Computed values

According to DFT (r2SCAN), a (110) slab of CdZn7Se8 (No. 216) (top layer CdZn3Se4, then Se, from the bulk band edges) has a surface ionization potential (IP) of 5.9 eV.
According to DFT (r2SCAN), a (112) slab of SrAu2ZnSn (No. 119) (top layer Au, then SrZnSn) has a perpendicular relaxation of the outermost gold atoms away from the slab's central plane of -0.40 angstrom.
At the r2SCAN+rVV10 level, Cs2SnP2 (No. 72) shows an EFG Vzz (P) of -8.16 ×10²¹ V/m² and an EFG asymmetry parameter η at the P site of 0.70.
According to r2SCAN+rVV10, Nb3SI6Br (No. 156) has an average volume per atom of 30 Å³ per atom.
According to DFT (r2SCAN), CaMn2Ge2 (No. 139) has a L* of 77, an a* coordinate in CIELAB color space of -7, a CIELAB b* of 9 and a chroma C* of 11.
At the r2SCAN+rVV10 level, C17H13N3O (No. 2) shows an E_hull of 275 meV per atom, a cohesive energy per atom of 5.22 eV atom⁻¹ and a volumetric mass density of 1.39 g/cm3.
At the DFT (r2SCAN) level, C40 tantalum disilicide (No. 180) shows a Fermi-surface rms of the electron group velocity of 0.50 ×10⁶ m/s, a logarithmic moment ωln of the Eliashberg function of 24 meV, an α²F(ω)/ω-weighted RMS phonon energy of 29 meV, an EPC constant λ × second moment of the phonon energy ⟨ω²⟩ of 320 meV², a phonon energy ħω where cumulative λ(ω) reaches λ/2 of 20 meV and a high-energy cut-off of the phonon spectrum of 52 meV.
At the PBEsol+DMFT level, Hf3VCN3 (No. 38) shows a largest screened d-shell local moment in the paramagnetic phase of 1.123 Bohr magnetons and a max. d-shell μ_inst of 2.056 Bohr magnetons.
According to DFT (r2SCAN), Ag2Zn(CO3)2 (No. 12) has an oxygen 2p occupation number per atom of 4.9 and a centroid of the occupied O 2p PDOS (E_VBM = 0) of -4.19 eV.
At the vdW-DF2 level, Pt4Ag2InGa (No. 123) shows a calculated bandgap energy of 0.0 eV.
According to DFT (r2SCAN), CeCu2Al3 (P6/mmm) has an EFG Vzz (Cu) of -0.75 ×10²¹ V/m², an EFG asymmetry parameter η at the Cu site of 0.05, a magnitude of e²qQ/h at the Cu site of 3.98 MHz, a highest Cu NQR frequency of 1.99 MHz, an EFG Vzz (Al) of 0.67 ×10²¹ V/m² and an EFG asymmetry parameter η at the Al site of 0.74.
According to DFT (r2SCAN), Sc4RhIr2 (No. 166) has a calculated bandgap energy of 0.0 eV.
At the AMSET in r2SCAN level, CaCd2P2 (P-3m1) (temperature: 300, carriers: electrons, doping: 19) shows an AMSET-calculated electron mobility μe at 300 K of 343 cm2/V·s, an n-type Seebeck coefficient S (10¹⁹ cm⁻³, 300 K, AMSET) of -132 μV/K and a peak n-type thermoelectric power factor S²σ at 300 K from AMSET of 10.8 μW/(cm K²).
At the hybrid DFT (HSE06) level, Zr2ON2 (No. 8) shows a calculated bandgap energy of 2.7 eV.
According to r2SCAN+rVV10, Rb2LiUSe4 (No. 10) has an electron effective mass along the b axis of 3.5 m_e and an electron mass parallel to the a-axis of 21 m_e.
According to r2SCAN+rVV10 shifted to the HSE06 gap, LiTl3Cl6 (No. 14) has a long-wavelength limit of the optical refractive index n∞ of 2.03, an ion-clamped dielectric constant of 4.14, a RI at 589 nm of 2.12, a long-wavelength Δn of 0.008, a birefringence value (Δn) at λ = 589 nm of 0.010 and a direct-transition absorption onset at α = 1 × 10⁴ cm⁻¹ of 2.87 eV.
At the DFT (PBEsol) level, ScPd2Cu (No. 123) shows an elastic tensor component C13 of 123.8 GPa, an elastic tensor component C33 of 224.4 GPa, an elastic tensor component C44 of 67.31 GPa, a Poisson's ratio (Voigt–Reuss–Hill average) of 0.321, a polycrystalline longitudinal elastic wave velocity vl of 5.163 km s⁻¹ and an aggregate shear-wave velocity VS of 2.650 km s⁻¹.
According to DFT (r2SCAN), Pd8ZnSb2 (No. 12) has a R(450 nm) of 52 %, a R(550 nm) of 57 %, a R(633 nm) of 58 % and a R(650 nm) of 58 %.
At the r2SCAN, with independent particles level, Sc3Ru4In (Im-3m) (gap: HSE06, wavelength: 365, period: 100, width: 30, height: 150) shows a refractive index n of the film at 365 nm of 3.55 and a k_film(365 nm) of 2.61.
At the r2SCAN + spin-orbit coupling level, La2CuScS5 (Pnma) shows a r2SCAN Eg w/ SOC of 0.72 eV.
According to DFT (r2SCAN), BaBi2O5 (No. 63) has a volumetric mass density of 7.46 g/cm3, an E_compound − E_competing phases of 79 meV per atom, a cohesive energy per atom of 4.19 eV atom⁻¹ and an electronic density of states at the Fermi level N(EF) of 0.06 per eV per atom.
According to hybrid DFT (HSE06), V on Sc's site in ScIn(BO3)2 (R-3) has an ε(+/2+) − Ev of 0.45 eV, an Ec − ε(+/2+) of 5.53 eV, an ε(0/+) − Ev of 1.69 eV, a donor ionization energy (0/+) of 4.29 eV, an acceptor ionization energy (-/0) of 4.32 eV and an Ec − ε(-/0) of 1.66 eV.
According to r2SCAN+U+rVV10, MgV8O20 (Pm) has an average volume of magnesium atoms by Bader partitioning of 5.1 Å3, an average volume of vanadium atoms by Bader partitioning of 6.9 Å3 and an average volume of oxygen atoms by Bader partitioning of 14.5 Å3.
According to hybrid DFT (HSE06), K3Cl2Br (P-3m1) has a volumetric mass density of 2.208 g/cm3, an average nearest-neighbor distance of 3.210 angstrom, a lattice parameter a of 4.562 angstrom, a length of lattice vector c of 11.19 angstrom and an average distance from the K site to its 6 nearest neighbors of 3.227 angstrom.
At the DFT (r2SCAN) level, InGaF6 (No. 148) (at a temperature of 600 K) shows a 50% thermal conductivity accumulation frequency at 100 nm grain size of 63 cm-1 and a 90% thermal conductivity accumulation frequency at 100 nm grain size of 284 cm-1.
At the DFT (r2SCAN) level, Y4Ni4Ga (No. 12) shows an yttrium 4d occupation number per atom of 2.1, an EF-referenced center of mass of the occupied Y 4d partial DOS of -2.04 eV, a nickel 3d occupation number per atom of 8.9, an EF-referenced center of mass of the occupied Ni 3d partial DOS of -1.96 eV, a gallium 4s occupation number per atom of 1.2 and an EF-referenced center of mass of the occupied Ga 4s partial DOS of -6.98 eV.
At the r2SCAN+D3(BJ) level, Au2BrI (No. 113) (-0.5% [110] uniaxial strain) shows a softest optical mode frequency at q = 0 (negative if unstable) of 19.24 cm-1.
According to r2SCAN+U and HSE06, SrCuCoF6 (No. 5) has an εs of 7.
At the DFT (r2SCAN) level, LaMgNi (No. 189) shows a bulk modulus B0 of 57 GPa.
At the r2SCAN with HSE06's shift level, amorphous Si0.23As0.26Te0.51 (remark: a learned potential made the glass) shows a refractive index at a wavelength of 1550 nm of 3.404.
According to DFT (PBEsol), TaTi2Nb12 (No. 87) has a bulk modulus B0 of 174 GPa.
At the DFT (r2SCAN) level, CaMg4Sn5 (No. 123) shows a L* of 87, an a* coordinate in CIELAB color space of 13, a CIELAB b* of 11 and a chroma C* of 17.